SnSSe (Se content 10%) in Pnma, chemically disordered alloy by r²SCAN+rVV10 → average Sn–S nearest-neighbor distance 2.64 angstrom, average Sn–Se nearest-neighbor distance 2.75 angstrom
Ga0.733Mo0.267As in F-43m, random alloy by DFT-r2SCAN → average Ga–As nearest-neighbor distance 2.46 angstrom, average Mo–As nearest-neighbor distance 2.50 angstrom
BN0.969As0.031 in F-43m, chemically disordered alloy by DFT-r2SCAN → average B–N nearest-neighbor distance 1.57 angstrom, average B–As nearest-neighbor distance 1.83 angstrom
(Lu0.25Gd0.75)2O3 in Ia-3, chemically disordered alloy by DFT-r2SCAN → average Lu–O nearest-neighbor distance 2.25 angstrom, average Gd–O nearest-neighbor distance 2.32 angstrom
Ag0.125Cu0.875InSe2 in I-42d, chemically disordered alloy by r²SCAN+rVV10 → average Ag–Se nearest-neighbor distance 2.60 angstrom, average Cu–Se nearest-neighbor distance 2.41 angstrom
AgAl0.625Ga0.375Se2 in I-42d, chemically disordered alloy by DFT-r2SCAN → average Al–Se nearest-neighbor distance 2.40 angstrom, average Ga–Se nearest-neighbor distance 2.42 angstrom
Fe0.75In1.25O3 in R-3c, random alloy by r²SCAN+U → average Fe–O nearest-neighbor distance 2.07 angstrom, average In–O nearest-neighbor distance 2.18 angstrom
(Ag0.625Cu0.375)2ZnSiS4 in Pc, chemically disordered alloy by DFT-r2SCAN → average Ag–S nearest-neighbor distance 2.54 angstrom, average Cu–S nearest-neighbor distance 2.34 angstrom
(La0.25Y0.75)2BiO2 in I4/mmm, chemically disordered alloy by DFT-r2SCAN → average La–O nearest-neighbor distance 2.37 angstrom, average Y–O nearest-neighbor distance 2.23 angstrom
Co0.75Zn0.25TiO3 in R-3, chemically disordered alloy by r²SCAN+U → average Co–O nearest-neighbor distance 2.12 angstrom, average Zn–O nearest-neighbor distance 2.13 angstrom
In0.5Ca0.5Te in Fm-3m, random alloy by r²SCAN+rVV10 → average In–Te nearest-neighbor distance 3.14 angstrom, average Ca–Te nearest-neighbor distance 3.16 angstrom
HgMgS (Hg content 36.4%) in F-43m, chemically disordered alloy by r²SCAN+rVV10 → average Hg–S nearest-neighbor distance 2.55 angstrom, average Mg–S nearest-neighbor distance 2.44 angstrom